{"formula": "orthorhombic Mg3LaY2Ir3", "sg": "Amm2", "xc": "r2SCAN", "formation enthalpy [eV atom⁻¹]": -0.69}
{"formula": "SnGeTe2", "case": "2D sheet, bilayer, parallel stacking, Sn above subsurface Te", "xc": "rev-vdW-DF2", "remark": "doubtful", "work function φ [eV]": 5.14}
{"formula": "cubic KNiCl3 (potassium nickel trichloride)", "sg": "Pm-3m", "case": "constrained to the KHgCl3 lattice", "xc": "HSE03", "magnetization M [μ_B/atom]": 0.40}
{"formula": "LaPr3Al4O12", "sg": "R32", "xc": "r2SCAN", "remark": "4f moments left out", "magnetization M [μ_B/atom]": 0.00}